Simulation summary

1. Ca2NiAl4Si2 (space group I4/mmm): r2SCAN meta-GGA bulk elastic modulus 76 GPa
2. Ba3GaAlGe2 (space group Imm2): r2SCAN meta-GGA modulus of elasticity in shear 23.4 GPa, Young's modulus of elasticity 57.8 GPa, lateral contraction ratio ν 0.24, calculated density 4.90 g/cm^3, modulus of hydrostatic compression 36.3 GPa, universal anisotropy index A^U 0.59
3. NiGaV3Se8 (space group R3m), at 300 K: r2SCAN meta-GGA intragrain lattice thermal conductivity along a for a grain size of 100 nm 1.9 W/m-K, intragrain lattice thermal conductivity along b for a grain size of 100 nm 1.9 W/m-K, phonon thermal conductivity in the c direction inside one 100 nm grain 1.2 W/m-K
4. ZrNH (space group P-62m): HSE06 with spin-orbit coupling where it matters, averaged at 300 K, over all directions ⟨mh*⟩ (HSE06) 0.57 m_e
5. I4/mmm Gd2BiO2(103) on Pm-3m HoHg(110): r²SCAN+rVV10 separation work 1.61 J m⁻², closest atomic contact across the interface 2.16 Å, work function difference (film minus the substrate) 0.140 eV
6. LaPdPt (space group Cmcm): r2SCAN meta-GGA Pt 5d PDOS per atom integrated over occupied states 9.0, band center ε_5d − EF of occupied Pt states -3.02 eV
7. Tl2PbPaBr8 (space group P2/m): r²SCAN+rVV10 magnetic moment 0.08 μ_B/atom
8. C6H18I6N2Pb (space group P21/c): r²SCAN+rVV10 N 2p PDOS per atom integrated over occupied states 3.8, centre of gravity of the occupied N 2p states with respect to the top of the valence band -8.62 eV, H 1s PDOS per atom integrated over occupied states 0.6, centre of gravity of the occupied H 1s states with respect to the top of the valence band -6.43 eV, Pb 6s PDOS per atom integrated over occupied states 2.0, centre of gravity of the occupied Pb 6s states with respect to the top of the valence band -6.94 eV